Simulation summary

CHGNet 0.3.0 (machine-learned potential) predicts that SrGeV2O8 in C2/m has a unit cell volume of 350.0 Å³ and a number of atoms in the cell of 24.

SevenNet-l3i5 (machine-learned potential) predicts that CuCdAlO3 in Cm has a unit cell volume (Z = 2) of 159.0 Å³.

DFT-r2SCAN gives PbLiF3 in R3m a unit cell volume (hexagonal axes, Z = 3) of 180.4 Å³.

r²SCAN+rVV10 predicts that NdScBr3 in C2/m has a unit cell volume (20 atoms) of 594.4 Å³.

DFT-r2SCAN gives BaMg2O3 in I4/mmm a unit cell volume of 159.5 Å³ and a number of formula units Z of 2.

r²SCAN+U predicts that PtFeSbO6 in P-31c has a unit cell volume (18 atoms) of 198.0 Å³.

DFT-PBEsol predicts that AgCuS (silver copper sulfide) in Pnma has a unit cell volume (12 atoms) of 203.9 Å³.

DFT-PBEsol gives CuY3S6 in P-1 a unit cell volume of 212.5 Å³, a number of atoms in the cell of 10 and a volume per atom of 21.25 Å³.

DFT-r2SCAN predicts that ZrAuCuSn in F-43m has a unit cell volume (Z = 4) of 294.8 Å³.

DFT-r2SCAN gives NiErSi3 in Cmmm a unit cell volume of 318.2 Å³ and a number of formula units Z of 4.

MACE-MPA-0 (machine-learned potential) gives TiTa3 in Cmmm a unit cell volume of 143.2 Å³ and a number of formula units Z of 2.

rVV10 gives Sn3O4 (tritin tetroxide) in P21/c a unit cell volume (14 atoms) of 241.4 Å³.

HSE06+D3 gives rock-salt RbBr in Fm-3m a unit cell volume of 312.8 Å³ and a number of formula units Z of 4.

r²SCAN+rVV10 gives O2ZrF5 in Cmmm a unit cell volume of 444.2 Å³ and a number of atoms in the cell of 32.

DFT-PBEsol predicts that siderite (iron carbonate) has a unit cell volume (hexagonal axes) of 281.7 Å³ and a number of formula units Z of 6.

MS1 predicts that SnGeTe2S2 in C2 has a unit cell volume of 405.8 Å³ and a number of formula units Z of 2.